First-principles data

With DFT-r2SCAN, we obtain for Mg2ZrPt3 (space group P4/mmm) a resistivity times mean free path along worst axis of 17.7 ×10⁻¹⁶ Ω m². With DFT-r2SCAN, we obtain for MgAgInSn (space group Cm) a plasma frequency of 4.63 eV, a rms Fermi velocity of 7.90 ×10⁵ m/s, a resistivity times mean free path of 19.9 ×10⁻¹⁶ Ω m², a lowest plasma frequency of 3.17 eV, a highest plasma frequency of 5.52 eV and a resistivity times mean free path along best axis of 14.9 ×10⁻¹⁶ Ω m². With DFT-r2SCAN, we obtain for Y2Pd3AuAl4 (space group P-4m2) a states at the Fermi level of 0.60 per eV per atom. Calculations on NbMoN (space group P3m1) with MACE-MPA-0 (machine-learned potential) (remark: without LO-TO splitting) yield a highest zone-center phonon frequency of 495 cm-1. Calculations on MnPaTiO6 (space group C2/c) with r2SCAN+U yield an electron mass (at 2° from [101]) of 2.0 m_e, an electron mass (along b) of 2.3 m_e and an electron mass (at 26° from [10−1]) of 20 m_e. With DFT-HSE06, we obtain for an AuAgIn(110) slab (space group I4mm) (11.2 Å thick film) (remark: doubtful) a work function of 4.33 eV. With r2SCAN shifted to the HSE06 gap, we obtain for Cs2BaCeO4 (space group P2/m) a refractive index at 589 nm (at 40° from c) of 1.90, a refractive index at 589 nm (along b) of 1.98 and a refractive index at 589 nm (at 21° from a) of 2.04. With r2SCAN shifted to the HSE06 gap, we obtain for Cs2KTmF6 (space group Fm-3m) an onset of direct absorption at 10 per μm of 9.81 eV, a direct absorption at 589 nm of 0.00 per μm and an efficiency of an ideal solar cell 0.5 μm thick by direct absorption of 0.0 %. With SCAN+rVV10, we obtain for CaTiCl6 (space group R-3) a calculated smallest direct gap of 2.433 eV. With DFT-r2SCAN, we obtain for MgRhIr2 (space group Imma) a colour CIELAB (L*) of 89, a colour CIELAB (a*) of -1, a colour CIELAB (b*) of 5 and a colour CIELAB (C*) of 5. With DFT-HSE06, we obtain for Rb3TcN3 (space group P21/c) a calculated band gap of 2.24 eV. With DFT-r2SCAN, we obtain for PbPdF4 (space group I4/mcm) a rms displacement at 298 K (Pb, c) of 0.110 Å, a rms displacement at 298 K (Pb, perpendicular to c) of 0.101 Å, a rms displacement at 298 K (Pd, c) of 0.091 Å, a rms displacement at 298 K (Pd, perpendicular to c) of 0.100 Å, a rms displacement at 298 K (F, c) of 0.132 Å and a rms displacement at 298 K (F, perpendicular to c) of 0.138 Å. With HSEsol, we obtain for BaIn2H2 (space group P-3m1) a volume of 20.3 Å³/atom. With DFT-r2SCAN, we obtain for Mg3Si2 (space group C2/c) a volume of 19.1 Å³/atom. With DFT-PBEsol, we obtain for HfZr2N3 (space group P21/m) a density of 9.558 g/cm³, a mean distance to the nearest neighbour of 2.246 Å, a lattice constant a of 5.559 Å, a lattice constant b of 3.208 Å, a lattice constant c of 7.852 Å and a β of the conventional cell of 90.07 °. With r2SCAN+rVV10 with HSE06 band edges, we obtain for P on S's site in Ag3NbS4 (space group P-43m) (in the growth that favours it most) a formation energy with Fermi level in mid gap of 2.46 eV. Calculations on orthorhombic Au2O3(010) on an orthorhombic FeSe2(001) substrate with r2SCAN+rVV10 yield a work of separation of 1.93 J/m², a shortest distance across of 1.77 Å and an interface dipole of 1.45 eV. With DFT-r2SCAN, we obtain for a BiAlTeO6(10-11) slab (space group P312) (remark: may be polar) a surface energy of 1.17 J/m2. With r2SCAN+D3(BJ), we obtain for InSnSb (space group P63mc) a volume of 29.2 Å³/atom. Calculations on 1T-PtS2 (sheared by +3.38% between the [1-100] and [0001] axes) with rev-vdW-DF2 yield a lowest optical phonon at the zone centre (negative if imaginary) of 291.2 cm⁻¹. Calculations on Ti6AuAl5 (space group P2/m) with DFT-r2SCAN yield a resistivity times mean free path along worst axis of 29.2 ×10⁻¹⁶ Ω m². With DFT-r2SCAN, we obtain for Si substituting for Se (site 1 of 3) in Ag3PSe4 (space group Pmn21) (12.5% Si) (remark: doubtful) a net spin moment of the cell of 0.373 μB and a largest spin moment on one atom of 0.105 μB. With r2SCAN+rVV10, we obtain for Ag3GeTe4 (space group Pm-3m) a formation energy of -0.03 eV/atom. Calculations on Rb2PdF6 (space group P-3m1) (lattice parameters set to K2PdF6 values) with DFT-PBEsol yield a static dielectric constant of 5.3. With WC+SOC, we obtain for PtCu3 (space group P63/mmc) a density of states within about 0.2 eV of the Fermi level of 0.398 states/eV per atom. With r2SCAN+U, we obtain for Cu6SnO8 (space group Fm-3m) a mean Bader basin volume (Cu) of 13.9 Å³, a mean Bader basin volume (Sn) of 10.1 Å³ and a mean Bader basin volume (O) of 11.7 Å³. With DFT-r2SCAN, we obtain for Sc2Ir2Al (space group Immm) a bulk modulus of 154 GPa. With r2SCAN+U, we obtain for CdMn2(P2O7)2 (space group P-1) a volume of 11.9 Å³/atom. With r2SCAN+rVV10 with HSE06 band edges, we obtain for cubic Bi2Sn2O7(110)/cubic InAs(110) a valence offset (film less substrate) of -1.47 eV and a conduction offset (film less substrate) of 1.75 eV. Calculations on the (10-10) surface of BaCu2Al (space group P63/mmc) (7.4 Å film) with optPBE-vdW yield a work function of 3.24 eV. Calculations on Fe2Rh5Pd (space group I4/mmm) with BEEF-vdW yield a net magnetic moment of 0.00 μB/atom. With DFT-r2SCAN, we obtain for the 119Sn Mössbauer spectrum of Ba2AgSn (space group Fm-3m) an isomer shift against CaSnO3 or SnO2 (Sn) of 2.11 mm/s and a quadrupole splitting (Sn) of 0.00 mm/s.